r²SCAN+rVV10 gives Ba4 Pd1 Se3 in No. 187 (elements: metals) (remark: another defect is cheaper) a lowest antisite pair formation energy of 1.97 eV.

r²SCAN predicts that GaSnSbO6 in Pnc2 has a lowest antisite pair formation energy of 0.25 eV.